r2SCAN+rVV10 run on orthorhombic cesium sulfide (CsS4) in Pbcm, No. 57 finished: unit-cell volume = 2296 Å³, number of atoms in the cell = 80